Simulation summary

L12 FePt₃ [Pm-3m] was studied in DFT (r2SCAN) (remark: other calculations of this phase find no net moment), where its total magnetic moment equals 4.76 μB/formula unit.
HfB (hafnium monoboride) [Cmcm] was studied in DFT (r2SCAN), where its magnetic moment per formula unit equals 0.00 μB.
BaCoSiO₄ (barium cobalt orthosilicate) [P6₃] was studied in r2SCAN+U (remark: the magnetic order is undecided), where its total magnetic moment equals 0.00 μB/formula unit.
La₃Ni₈B₄C₂ [Fmmm] was studied in DFT (PBE), where its total magnetic moment equals 0.00 μB per formula unit.
Within DFT (PBEsol), La₂URu₃ [P6₃/mmc] is found to have a total spin moment per formula unit of 0.00 μB.
CrInSe3 [Cmc21] was studied in MS-B86bl (remark: other calculations of this phase find no net moment), where its magnetic moment per formula unit equals 3.0 μB.
Within HSE06+D3, AlSe (aluminium monoselenide) [P6₃/mmc] is found to have a magnetic moment per formula unit of 0.00 μB.
Within M08-SO, CoSr₂I₆ [C2/m] (remark: another spin order may be lower) is found to have a magnetic moment of 3.00 μB per formula unit.
NaLi₁₁P₄ [Pm-3m] was studied in r2SCAN+rVV10, where its net moment equals 0.00 μB/formula unit.
Within DFT (r2SCAN), VPdPtAu [P4mm] is found to have a total spin moment of 0.00 μB per formula unit.
Fe₂As (diiron arsenide) [P4/nmm] was studied in r2SCAN+D4 (remark: in its own antiferromagnetic order), where its net magnetic moment equals 0.00 μB/formula unit.
Within optB86b-vdW, BPN2F2 [P-421m] is found to have a magnetic moment of 0.00 μB/formula unit.
Within r2SCAN+rVV10, AlTaWO7 [P-1] is found to have a net moment per formula unit of 0.00 μB.
CdGe₆Te₇ [R3] was studied in DFT (r2SCAN), where its net moment per formula unit equals 0.00 μB.
U₄ReOsAl₆ [P-3m1] was studied in PBEsol+SOC (remark: another spin order may be lower), where its net moment equals 6.63 μB per formula unit.
Within DFT (PBEsol), ZnV₂O₄ [I4₁/amd] is found to have a total magnetic moment of 0.00 μB per formula unit.